Simulation summary

Formula	Symmetry	experiment	Theory	Remark	E_form [eV/atom]
RbNaThBr₆	P3̄1c, #163	-	r2SCAN+rVV10	-	-1.93
Co₆PtNi	Pmm2, #25	-	SCAN	doubtful: it includes the strain energy of another functional's geometry	-0.07
Sr2PaP3	C2/m	-	r2SCAN meta-GGA	-	-1.43
Au₃Sc₃S₃Te₂Se	Cm, #8	-	GGA-PBEsol	-	-0.94
LiNi₂Cu₃	Pmma, #51	-	r2SCAN+rVV10	-	0.04
Cu₂CdSnSe₂Te₂	Fmm2, #42	-	PBEsol+D3(BJ)	doubtful: it includes the strain energy of another functional's geometry	-0.15
V₄SiGe₃	R3, #146	-	DFT-LDA	doubtful: it includes the strain energy of another functional's geometry	-0.36
Hf4WZn3	P4/mmm	-	r2SCAN meta-GGA	-	-0.18
CsMnTiS₃	P1̄, #2	-	r2SCAN meta-GGA	-	-1.44
InNbO₃	Pca2₁, #29	-	r2SCAN+rVV10	-	-2.37
AlB2-type tantalum diboride	P6/mmm, #191	formation enthalpy = -52 kcal/mol, or -0.752 eV/atom (AlB2 type, 298 K)	vdW-DF2	-	-0.43
Ba₄RhGa₃	Pmm2, #25	-	r2SCAN meta-GGA	-	-0.44
MgAu₂ZnSn	P3m1, #156	-	GGA-PBEsol	-	-0.30
La₂ZrScGe₂	Immm, #71	-	r2SCAN meta-GGA	-	-0.75
Mg₂ZnCd₂O₅	Imm2, #44	-	DFT-LDA	-	-1.84
Ga₂Al₂P₃Sb	R3m, #160	-	PET-MAD-S 1.6 (machine-learned potential)	-	-0.45
Sr₂CdO₂Cl₂	C2/m, #12	-	r2SCAN meta-GGA	-	-2.44
BaGe₂Br₆	C2/m, #12	-	rVV10	-	-1.37
Y₁₀Bi₃Te₃	P6̄2m, #189	-	r2SCAN+rVV10	-	-1.00
Zr₅Ge₃Si	P6₃/mcm, #193	-	r2SCAN meta-GGA	-	-0.89
La₂Cu₃Zn₅	P4̄m2, #115	-	r2SCAN meta-GGA	-	-0.26
Ti₂AlB₆	P6/mmm, #191	-	r2SCAN meta-GGA	-	-0.72
Ti₃Pd₄Sb₄	I4̄2m, #121	-	r2SCAN meta-GGA	-	-0.66
Hf₇S₁₂	P1̄, #2	-	r2SCAN meta-GGA	-	-1.78
BaCu₈Mg₂V₆O₂₆	Pm, #6	-	r2SCAN+U	-	-1.93
In6AsP2Sb3	C2/m	-	HSE06 hybrid DFT	-	-0.02
Y₃Pd₄Si₄	Immm, #71	-	r2SCAN meta-GGA	-	-1.00
Cd₂Se₃S	Pc, #7	-	r2SCAN+rVV10	-	-0.47
Ba2YSnO6	Fm-3m	-	r2SCAN meta-GGA	-	-2.75
Hf₂Ti₂C₃	C2/m, #12	-	r2SCAN meta-GGA	-	-0.96
PtSnS₄	P2/m, #10	-	r2SCAN+rVV10	-	-0.50
Co₂AlGe₂	P3̄m1, #164	-	DFT-LDA	-	-0.41